Computed values

compound  space group  case  theory  remark  result
monoclinic PtMnLi3O6  No. 5  -  r2SCAN  -  Neel temperature 96 K; mean field temperature 174 K; magnon bandwidth 186 meV; slowest magnon speed 3.2 km/s
rhombohedral ZnAu2Sr  No. 166  -  r2SCAN  -  states at Fermi level with spin-orbit coupling 0.39 per eV per atom
amorphous La51Al36Si13 oxide  -  -  a learned potential  -  density 4.782 g/cm³; number density 67.581 atoms/nm³; mean coordination of the cations 5.586
triclinic ordered Cd0.8Mg0.2Se0.1S0.1Te0.8  No. 1  at p = 6 GPa  r2SCAN  -  calculated band gap 1.65 eV
Sr2IrCu3Ge4  P-4m2  -  r2SCAN  -  states at the Fermi level per eV per atom of its element (Sr 4d) 0.39; states at the Fermi level per eV per atom of its element (Ir 5d) 0.76; states at the Fermi level per eV per atom of its element (Cu 3d) 0.13; states at the Fermi level per eV per atom of its element (Ge 4s) 0.056; states at the Fermi level per eV per atom of its element (Ge 4p) 0.41
Hf5Mn4Pd  P4/mmm  -  r2SCAN  -  field gradient Vzz (Pd) -7.33 ×10²¹ V/m²; field gradient's asymmetry (Pd) 0.00; quadrupole coupling size (Pd) 117 MHz; highest NQR line (Pd) 35.1 MHz
orthorhombic ordered Cd0.2Hg0.2Zn0.6S  No. 44  -  DD-RSH-CAM  -  calculated smallest direct gap 2.634 eV
tetragonal ordered RuGa0.5Al0.5  No. 123  -  r2SCAN  -  daylight through a 10 nm film 59 %; width of hyperbolic range 0.00 eV; mean interband ε2 from 800 to 2500 nm 9.9
hexagonal VSc2B6  No. 191  -  r2SCAN  -  mean Bader basin volume (Sc) 8.9 Å³; mean Bader basin volume (V) 9.5 Å³; mean Bader basin volume (B) 9.3 Å³
non-crystalline Si0.6Al0.4O1.055N0.497  -  -  r2SCAN+rVV10  a learned potential made the glass  mean Born charge (Al) 2.79 e; mean Born charge (N) -2.15 e; mean Born charge (O) -1.84 e; mean Born charge (Si) 3.16 e
rhombohedral AlGaMgGe  No. 160  -  r2SCAN  -  permittivity at 633 nm (ε1) 11; permittivity at 633 nm (ε2) 19
orthorhombic Pt2MgBa2  No. 72  -  r2SCAN  -  states at Fermi level with spin-orbit coupling 0.44 per eV per atom
orthorhombic ZnIr2Zr2  No. 71  -  r2SCAN  -  states at the Fermi level per eV per atom of its element (Zr 4d) 1.26; states at the Fermi level per eV per atom of its element (Ir 5d) 0.43; states at the Fermi level per eV per atom of its element (Zn 3d) 0.020
monoclinic GaTlTe2  No. 5  -  HSE06  -  calculated least direct gap 1.53 eV; density 6.27 g/cm³; energy above competing phases 8 meV/atom
tetragonal AuPtPdTi  No. 119  -  PBEsol + SOC  -  resistivity rise at 300 K 0.37 % per K; resistivity at 77 K 1.6 μΩ cm; resistivity of 8nm wire along best of three axes at 300 K 18 μΩ cm; current weighted mean free path at 300 K 14 nm; Drude lifetime at 300 K 26 fs; electronic thermal conductivity by Wiedemann Franz at 300 K 66 W/(m K)
CsRbGeOSeS  C2/m  -  r2SCAN+rVV10  -  field gradient Vzz (O) -9.30 ×10²¹ V/m²; field gradient's asymmetry (O) 0.95; quadrupole coupling size (O) 5.76 MHz; highest NQR line (O) 1.53 MHz; field gradient Vzz (Se) 36.9 ×10²¹ V/m²; field gradient's asymmetry (Se) 0.19
cubic MoNbTa2  No. 225  -  r2SCAN  -  formation energy -0.08 eV/atom
rhombohedral As2Sb2S3  No. 166  -  LDA  without LO-TO splitting  highest zone-center phonon 275 cm-1
CsCl-type FeSi  -  biaxially strained by +1% in the (111) plane  LDA  doubtful: the k-mesh, or the interpolation on it, may be too coarse  density of states within about 0.2 eV of the Fermi level 0.345 states/eV per atom; mean Fermi velocity 1.678 10⁵ m/s
orthorhombic NbCs2O4H  No. 36  -  r2SCAN  -  nearest neighbours (O–H) 1.20 Å; nearest neighbours (Nb–O) 1.82 Å; nearest neighbours (Cs–O) 2.90 Å
orthorhombic BiLi2Rb4Sb  No. 38  -  PBEsol  -  formation energy -0.44 eV/atom
tetragonal VTa2C2Si  No. 107  -  PBEsol  without LO-TO splitting  highest zone-center phonon 723 cm-1
rhombohedral Pt2Te3  No. 167  -  r2SCAN+rVV10  -  formation energy -0.29 eV/atom
hexagonal Cu6La2P3  No. 189  -  r2SCAN  -  nearest neighbours (Cu–P) 2.34 Å; nearest neighbours (La–Cu) 3.04 Å
pre-perovskite PbTiO3  I4/m  O vacancy, site 8h at 0.26 0.55 0  DD-RSH-CAM  -  transition level above valence band (+2/+1) 2.76 eV
skippenite (Bi2Se2Te)  No. 166  biaxially strained by -0.75% in the (0001) plane  LDA  -  lowest optical phonon at the zone centre (negative if imaginary) 46.17 cm⁻¹
tetragonal Hf2Ba3O7  No. 139  missing Ba atom (v_Ba), 4e site (0, 0, 0.19)  HSE06  -  transition level above valence band (0/-1) 0.48 eV; transition level below conduction band (0/-1) 4.70 eV; transition level above valence band (-1/-2) 0.78 eV; transition level below conduction band (-1/-2) 4.40 eV
orthorhombic Ni2SrP4  No. 70  -  r2SCAN  -  electrons per atom (filled shells, Ni 3d) 8.9; band centre from the Fermi level (filled shells, Ni 3d) -2.46 eV; electrons per atom (filled shells, P 3p) 3.7; band centre from the Fermi level (filled shells, P 3p) -4.66 eV
AlN/In0.0625Al0.9375N on AlN(10−10)  -  -  HSE06 + SOC  -  electron barrier from the first layer into the second -0.450 eV; calculated first layer's gap 5.64 eV; calculated second layer's gap 5.04 eV
half-Heusler TiIrAs  F-43m  -  r2SCAN  -  elastic constant (C11) 255 GPa; elastic constant (C12) 150 GPa; elastic constant (C44) 84.7 GPa
monoclinic PaDySe4  No. 12  -  r2SCAN+rVV10  -  electron effective mass 6.10 m_e
rhombohedral ordered Ta0.5Nb0.5VO3  No. 146  -  r2SCAN+U and HSE06  -  largest shear thickness coupling k2 1.7 %; largest clamped film e31f 0.55 C/m²; largest harvesting figure 1.8 GPa